DFT results

formula; symmetry; theory; B0 (RPA) [GPa]
zirconium tungsten nitride (ZrWN2); Pnma, orthorhombic; the RPA on the bulk modulus (on r2SCAN's orbitals); 317